formula & space group & functional & result \\
\hline
In$_{3}$PAs$_{2}$ & Immm & r²SCAN & cell volume (Z = 2) 266.6 Å³ \\
Sc$_{4}$CS$_{2}$ & Cmmm & r²SCAN & unit cell volume 258.3 Å³; number of atoms in the cell 14 \\
BaBi$_{2}$ & Cmcm & BLYP & volume of the conventional unit cell 500.6 Å³; number of formula units Z 4; volume per atom 41.72 Å³ \\
LuAl$_{3}$C$_{3}$ & P6$_{3}$/mmc & r2SCANh & cell volume V 169.0 Å³; number of atoms in the cell 14 \\
HfFeIr2Co2Al2 & P-4m2 & GGA-PBEsol & unit cell volume 107.7 Å³; number of formula units Z 1 \\
Zn2SeTe & R-3m & GGA-PBEsol & unit cell volume (hexagonal axes) 245.4 Å³; number of atoms in the cell 12 \\
AlB2-type zirconium boride & - & r2SCAN+rVV10 & unit-cell volume 30.72 Å³; number of atoms in the cell 3 \\
Sc$_{2}$NbCo$_{5}$B$_{2}$ & P4/mbm & r²SCAN & volume of the conventional unit cell (20 atoms) 234.6 Å³ \\